DFT results

lead selenide (111) grown on bismuth selenide (0001)
functional: r2SCAN+rVV10
W_sep: 0.34 J m-2
shortest distance across the interface: 3.39 Å

MgPdF6(11-20) grown on tellurium trioxide (11-20), coincidence cell 4
functional: r2SCAN+rVV10
W_sep: 1.39 J m-2
shortest distance across the interface: 1.96 Å
interfacial dipole: 0.575 eV

palladium(111) on top of lanthanum aluminate (10−10)
functional: r2SCAN+rVV10
remark: this method failed a lab check: a work of adhesion's change between two substrates
W_sep: 1.14 J m-2
interfacial work of adhesion (bounded above by 2γ of the metal): 1.14 J m-2
Young's contact angle: 113 deg

P63/m Ca5P3O12F(10-11) on R-3c Al2O3(01-12), fit 2
functional: r2SCAN+rVV10
W_sep: 1.14 J m-2
shortest distance across the interface: 1.82 Å
interfacial dipole: -1.54 eV

magnesium tetraboride (100) grown on tetragonal germanium dioxide (100)
functional: r2SCAN+rVV10
W_sep: 1.12 J m-2
shortest distance across the interface: 1.39 Å
interfacial dipole: -1.72 eV

I-42d CuBSe2(101) on F-43m AlP(110)
functional: r2SCAN+rVV10
W_sep: 1.26 J m-2
shortest distance across the interface: 2.16 Å
interfacial dipole: -0.15 eV

potassium sulfate (001) grown on germanium selenide (100)
functional: r2SCAN+rVV10
W_sep: 0.27 J m-2
shortest distance across the interface: 3.02 Å
interfacial dipole: -0.57 eV

cobalt disilicide (111) grown on cubic zinc sulfide (111)A, coincidence cell 2
functional: r2SCAN+rVV10
remark: this method failed a lab check: work of separation
W_sep: 1.11 J m-2

Cu3Au(111) on top of magnesium oxide (001)
functional: r2SCAN+rVV10
remark: this method failed a lab check: a work of adhesion's change between two substrates
W_sep: 0.74 J m-2
interfacial work of adhesion (bounded above by 2γ of the metal): 0.74 J m-2
Young's contact angle: 123 deg

I41/a HfGeO4(001) on P-3m1 Pr2O2Se(0001)
functional: r2SCAN+rVV10
W_sep: 0.742 J m-2
shortest distance across the interface: 2.01 Å
interfacial dipole: 0.779 eV

AlInP2(100) [zincblende (110)] grown on InGaO3(11-20)
functional: r2SCAN+rVV10
W_sep: 1.80 J m-2
shortest distance across the interface: 1.72 Å
interfacial dipole: 1.49 eV

P21/m V2O5(001) on I41/amd TbAsO4(100)
functional: r2SCAN+rVV10
W_sep: 0.49 J m-2
shortest distance across the interface: 2.50 Å
interfacial dipole: -0.63 eV

indium(101) grown on ZrPtGe(001)
functional: r2SCAN+rVV10
W_sep: 2.30 J m-2
shortest distance across the interface: 2.65 Å
interfacial contact potential: -0.822 eV

tin(100) on top of indium tantalate (010)
functional: r2SCAN+rVV10
remark: this method failed a lab check: a work of adhesion's change between two substrates
W_sep: 0.72 J m-2
interfacial work of adhesion (bounded above by 2γ of the metal): 0.72 J m-2

iron diphosphide (101) grown on orthorhombic barium titanate (100)
functional: r2SCAN+rVV10
W_sep: 1.85 J m-2
shortest distance across the interface: 1.69 Å
interfacial dipole: 0.28 eV

cobalt aluminide (110) on top of N-terminated tungsten carbide-type tantalum nitride (0001)
functional: r2SCAN+rVV10
W_sep: 4.22 J m-2
interfacial work of adhesion (bounded above by 2γ of the metal): 4.22 J m-2
Young's contact angle: 54.7 deg
interfacial distance: 1.32 Å